{"formula": "CuLiF4", "sg": "P21/c", "xc": "r2SCAN", "energy above hull [meV/atom]": 56, "cohesive energy [eV/atom]": 3.63, "density [g/cm³]": 3.69}
{"formula": "Pu2CeCs3S6", "sg": "C2/m", "xc": "r²SCAN+rVV10", "energy above hull [meV/atom]": 1, "cohesive energy [eV/atom]": 4.73, "density [g/cm³]": 5.51, "formation energy with spin-orbit coupling [eV/atom]": -2.002}
{"formula": "C26H26Br2O2P2", "sg": "P-1", "xc": "r²SCAN+rVV10", "energy above hull [meV/atom]": 138, "cohesive energy [eV/atom]": 4.92, "density [g/cm³]": 1.62}
{"formula": "K2Se2O7", "sg": "C2/c", "xc": "r2SCAN", "energy above hull [meV/atom]": 0.0, "cohesive energy [eV/atom]": 3.63, "density [g/cm³]": 3.20}
{"formula": "RuBrCl6", "sg": "C2/c", "xc": "r²SCAN+rVV10", "energy above hull [meV/atom]": 42, "cohesive energy [eV/atom]": 2.52, "density [g/cm³]": 2.96}
{"formula": "PuAgTlS3", "sg": "Cmcm", "xc": "r2SCAN", "energy above hull [meV/atom]": 0.0, "cohesive energy [eV/atom]": 3.96, "density [g/cm³]": 7.24, "formation energy with spin-orbit coupling [eV/atom]": -1.095}
{"formula": "K3B12H12Br", "sg": "R-3m", "xc": "r2SCAN", "energy above hull [meV/atom]": 4, "cohesive energy [eV/atom]": 4.31, "density [g/cm³]": 1.77}
{"formula": "CuAg6F8", "sg": "C2/m", "xc": "r²SCAN+U", "energy above hull [meV/atom]": 46, "density [g/cm³]": 6.72}